Simulation summary

According to r²SCAN+rVV10, monoclinic Ac$_{2}$C$_{2}$I (C2/c, monoclinic) has an absorption of a small sphere in water (400 to 700 nm) of 28 μm²/μm³ and an absorption of a small sphere in water (700 to 1350 nm) of 6.2 μm²/μm³. At the r2SCAN level, orthorhombic Sr$_{3}$ZnGa$_{2}$ (Cmmm, orthorhombic) shows an absorption of a small sphere in water (400 to 700 nm) of 32 μm²/μm³ and an absorption of a small sphere in water (700 to 1350 nm) of 6.4 μm²/μm³. At the r²SCAN+rVV10 level, monoclinic Zr$_{3}$BiTe (P2$_{1}$/m, monoclinic) shows an absorption of a small sphere in water (400 to 700 nm) of 15 μm²/μm³ and an absorption of a small sphere in water (700 to 1350 nm) of 5.4 μm²/μm³. At the r2SCAN level, Zr6MoRh (I4/mmm) shows an absorption of a small sphere in water (400 to 700 nm) of 12 μm²/μm³ and an absorption of a small sphere in water (700 to 1350 nm) of 5.0 μm²/μm³. At the r2SCAN level, Ge (I4/mmm) shows an absorption of a small sphere in water (400 to 700 nm) of 4.7 μm²/μm³ and an absorption of a small sphere in water (700 to 1350 nm) of 0.85 μm²/μm³. According to r2SCAN, hexagonal Ca$_{5}$CdPb$_{3}$ (P6$_{3}$/mcm, hexagonal) has an absorption of a small sphere in water (400 to 700 nm) of 20 μm²/μm³ and an absorption of a small sphere in water (700 to 1350 nm) of 6.1 μm²/μm³. At the r2SCAN level, cubic AuGaGe (F$\bar{4}$3m, cubic) shows an absorption of a small sphere in water (400 to 700 nm) of 11 μm²/μm³ and an absorption of a small sphere in water (700 to 1350 nm) of 4.6 μm²/μm³. At the r2SCAN level, orthorhombic Nb$_{4}$CAs$_{2}$ (Pbam, orthorhombic) shows an absorption of a small sphere in water (400 to 700 nm) of 14 μm²/μm³ and an absorption of a small sphere in water (700 to 1350 nm) of 4.7 μm²/μm³. At the r2SCAN level, tetragonal SrIr$_{4}$Si$_{3}$ (P4/mmm, tetragonal) shows an absorption of a small sphere in water (400 to 700 nm) of 17 μm²/μm³ and an absorption of a small sphere in water (700 to 1350 nm) of 9.1 μm²/μm³. According to r2SCAN, MnNi3 (C2/m) has an absorption of a small sphere in water (400 to 700 nm) of 16 μm²/μm³ and an absorption of a small sphere in water (700 to 1350 nm) of 4.8 μm²/μm³. At the r²SCAN+rVV10 level, Ba6Pt2NBr3 (C2/m) shows an absorption of a small sphere in water (400 to 700 nm) of 4.9 μm²/μm³ and an absorption of a small sphere in water (700 to 1350 nm) of 9.2 μm²/μm³. According to r2SCAN, monoclinic Mg$_{8}$Pt$_{2}$Ag (C2/m, monoclinic) has an absorption of a small sphere in water (400 to 700 nm) of 15 μm²/μm³ and an absorption of a small sphere in water (700 to 1350 nm) of 2.7 μm²/μm³.